First-principles data

monoclinic Tl3Tb2HoS6 (C2/m, no. 12) / r2SCAN+rVV10 (remark: 4f levels left out) / theoretical band gap Eg: 1.74 eV
MnInGaF6 (P312) / r2SCAN+U / ab-plane effective electron mass: 0.59 mₑ / effective electron mass in the c direction: 0.43 mₑ
Ca2AgAu (Amm2) / r²SCAN / total DOS at the Fermi energy calculated with SOC: 0.63 per eV per atom
ScSi on Si(111), with segregated Te / r2SCAN with HSE06 band edges (remark: this method failed a lab check: a barrier's change on adding atoms) / electron barrier height: 0.494 eV / hole barrier height: 0.625 eV
KLaAs (Imm2), at 2 GPa / r²SCAN / a-axis length: 4.466 Å / b-axis lattice constant: 4.860 Å / unit-cell edge length c: 16.52 Å / D_calc: 4.684 g/cm^3 / mean nearest-neighbor separation: 3.088 Å / d_min(As–first shell): 2.968 Å
Ag2Pd3Zn (P4/mmm) / optB86b-vdW / average volume per atom: 15.3 A^3/atom
hexagonal IrCu3 (P-6m2, no. 187) / r²SCAN / electrical resistivity at 300 K: 9.2 uOhm cm
Bi3O3S (R-3), holes / HSE06 with spin–orbit coupling / 600 K Seebeck coefficient when doped to 1e+18 carriers per cubic centimeter: -1 uV/K / 600 K Seebeck coefficient when doped to 1e+19 carriers per cubic centimeter: -1 uV/K / 600 K Seebeck coefficient when doped to 1e+20 carriers per cubic centimeter: 1 uV/K / 600 K Seebeck coefficient when doped to 1e+21 carriers per cubic centimeter: 19 uV/K
tetragonal NiPd6Sn (P4/mmm, no. 123) / r²SCAN / theoretical band gap Eg: 0.00 eV
SrAu2Bi4 (Cmmm) / r2SCAN+rVV10 / volume-normalised absorption cross-section of a small spherical particle in water over 400–700 nm: 19 μm²/μm³ / volume-normalised absorption cross-section of a small spherical particle in water over 700–1350 nm: 4.2 μm²/μm³
orthorhombic CePtGe (Pmmn, no. 59), neutral Ce vacancy (V_Ce), under Ce-rich growth conditions, 2a site at x = 0.25, y = 0.25, z = 0.2 / r²SCAN / unrelaxed defect formation energy: 4.31 eV
monoclinic Ag4P2S7 (C2/c, no. 15), interstitial Ag (Ag_i), under the most favorable growth conditions for the defect / r2SCAN with HSE06 band edges / defect formation energy with EF halfway between the VBM and CBM: 1.30 eV